macedonite (PTO), inner-shell 4f7/2 electrons of Pb atoms
functional: HSE06 hybrid DFT
binding energy from the valence band top: 135.08 eV

monoclinic Cu2SiS3 (Cc, No. 9), inner-shell 2p3/2 electrons of Cu atoms
functional: HSE06 hybrid DFT
binding energy from the valence band top: 929.68 eV

SrNb2V2O11 (Cm), Nb 3d core level, reference: niobium, in space group 229
functional: r2SCAN meta-GGA
binding energy from the valence band top: 204.96 eV
binding energy shift: 2.66 eV
initial state part of the shift: 0.89 eV
screening part of the shift: 1.77 eV

Zn2PN3 (Cmc2_1, No. 36), inner-shell 2p electrons of Zn atoms, reference: zinc, in space group 194
functional: r2SCAN meta-GGA
binding energy from the valence band top: 1020.56 eV
binding energy shift: -1.24 eV
initial state part of the shift: -2.78 eV
screening part of the shift: 1.55 eV